DFT results

At the optB88-vdW level, C15 LuRh2 (Fd-3m) shows a total spin moment of 0.00 μB/formula unit.